rhombohedral ScHfZr2 intermetallic in R3m, No. 160 by DFT (r2SCAN) → Sc 3d partial density of states at the Fermi level per eV per Sc atom 0.76, Hf 5d partial density of states at the Fermi level per eV per Hf atom 0.81, Zr 4d partial density of states at the Fermi level per eV per Zr atom 1.10
Fe3Al2Si4(001) [Cmcm] deposited on ZrO2(111) [Fm-3m] by r2SCAN+rVV10 (remark: this method failed a lab check: work of separation) → ideal work of separation (W_sep) 2.02 J m⁻²
monoclinic ordered In0.6Ga0.4P0.8Sb0.2 in Cm, No. 8, [100], [010] shear strain component = +2.25% by MACE-MPA-0 (machine-learned potential) → lowest ω_opt(Γ) (< 0 if imaginary) 59.05 cm-1
tetragonal VFe5 intermetallic in P4/mmm, No. 123 by DFT (r2SCAN) → product of resistivity and electron mean free path along the least favourable axis 12.3 ×10⁻¹⁶ Ω m², transport spin polarisation 2 %
tetragonal Sr2MgPt3Zn4 intermetallic in P-4m2, No. 115 by DFT (r2SCAN) → closest Pt–Zn contact distance 2.55 Å, closest Mg–Zn contact distance 2.66 Å, closest Sr–Pt contact distance 3.20 Å
tetragonal SrCuSF in P4/nmm, No. 129 by DFT (r2SCAN) → electric field gradient Vzz at F 1.56 ×10²¹ V/m², electric field gradient asymmetry η at the fluorine nucleus 0.00
L12 Cu3Au, isolated Mn solute atom by DFT (r2SCAN) (remark: it replaces Cu) → ΔH_sol at saturation 0.40 eV, change in volume on solute incorporation 3.7 Å³ per solute atom, impurity magnetic moment 4.1 μ_B
a-Ge46As11Se31S12 by r2SCAN+rVV10 (remark: a learned potential made the glass; this method failed its lab check; its conductivities tend to be low) → AF thermal conductivity at 600 K 0.212 W/mK
Rb2KPa3S8 in R3m by r2SCAN+rVV10 → closest Pa–S contact distance 2.67 Å, closest K–S contact distance 3.06 Å, closest Rb–S contact distance 3.14 Å
SiS in Cmc21, +1% biaxial strain in the (010) plane by OFR2 (remark: doubtful: the gap is so narrow that the bands may be crossed or inverted) → calculated lowest direct bandgap 0.235 eV
film of α-FeSi2 on Si(111), with C segregated at the interface by DFT (r2SCAN) → interface energy 1.39 J m⁻²
hexagonal Sr(OH)Cl in P6_3mc, No. 186, conduction-band electrons by r2SCAN + SOC → thermopower at 900 K for a doping level of 1e+18 cm⁻³ -525 μV/K, thermopower at 900 K for a doping level of 1e+19 cm⁻³ -329 μV/K, thermopower at 900 K for a doping level of 1e+20 cm⁻³ -150 μV/K
monoclinic Ba4Pt2Zn intermetallic in Cm, No. 8 by DFT (r2SCAN) → DOS at the Fermi level 0.64 per eV per atom
Ti2FeCo in P4/mmm by DFT (r2SCAN) → DOS at the Fermi level 0.43 per eV per atom
monoclinic Co5CuGa6 intermetallic in P2/m, No. 10 by DFT (r2SCAN) → cell volume per atom 11.9 Å3/atom
Ba3SiS5 in Pnma by r2SCAN+rVV10 → a-axis hole effective mass 2.3 m0, hole eff. mass (b direction) 5.0 m0, hole mass parallel to the c-axis 5.7 m0
orthorhombic cesium aluminum bromide (CsAlBr4) in Pnma, No. 62, (001)-oriented surface, Br-terminated, with Br and CsBr2 beneath, from the bulk band edges by r2SCAN+rVV10 → surface electron affinity 2.53 eV
tetragonal Mg5Pd intermetallic in P4/mmm, No. 123 by DFT (LDA) → lowest ω_opt(Γ) (< 0 if imaginary) 85.58 cm-1
monoclinic silver nickel rhodium oxide (Ag3Ni2RhO6) in C2/m, No. 12 by r2SCAN+U → product of resistivity and electron mean free path along the least favourable axis 36.3 ×10⁻¹⁶ Ω m², transport spin polarisation 100 %
monoclinic La6Ag3Zn intermetallic in P2_1/m, No. 11 by DFT (r2SCAN) → product of resistivity and electron mean free path along the least favourable axis 46.5 ×10⁻¹⁶ Ω m²
tetragonal niobium vanadium oxide (Nb2VO6) in P4_2/mnm, No. 136 by r2SCAN+U → net magnetization 0.00 μ_B/atom
cubic RbMgBO3 in P2_13, No. 198 by DFT (r2SCAN) (remark: signs depend on the cell's orientation) → SHG coefficient d14 0.27 pm/V
triclinic Sc(NH3)2Cl3 in P-1, No. 2 by r2SCAN+rVV10 → closest N–H contact distance 1.02 Å, closest Sc–N contact distance 2.24 Å, closest Sc–Cl contact distance 2.38 Å, closest H–Cl contact distance 2.40 Å
AgInBi in F-43m, neutral Ag-on-In antisite, 24-atom cell by hybrid DFT (HSE06) (remark: doubtful) → average DOS within approximately ±0.4 eV of the Fermi level 0.439 states/eV per atom